Crystal & Space group & Functional & Distance to the convex hull [meV per atom] & Cohesive energy [eV atom⁻¹] & N(EF) [per eV per atom] & γ_band [mJ/(mol K²)] & Volumetric mass density [g/cc] & SOC-corrected formation energy [eV atom⁻¹] \\
\hline
Gd2YMg3RhIr2 & Amm2 & DFT-r2SCAN & 0.0 & 4.78 & 0.45 & 9.54 & 8.61 & -0.652 \\
Cu2ZnTe3 & Cc & r²SCAN+rVV10 & 49 & 3.08 & 0.62 & 8.82 & 6.22 & -0.174 \\